Calculated properties

Q: What does r2SCAN give for SrZrRh (P4/nmm)?
A: The bulk modulus is 47 GPa.

Task: estimate the r2SCAN result for a neutral In-on-As antisite (site 1 of 5) in In2Ga5P2As5 (Cm) (simulation box of 42 atoms).
Answer: mean outward shift of the defect site's first shell of neighbours 0.120 Å and largest shift of a host atom 0.148 Å

Task: estimate the r2SCAN result for MoFeB (Pnma).
Answer: mean Bader charge (Mo) 0.77 e, mean Bader charge (Fe) 0.19 e and mean Bader charge (B) -0.96 e

Q: What does r2SCAN give for GaAl3O6 (P-1)?
A: The bulk modulus is 199 GPa.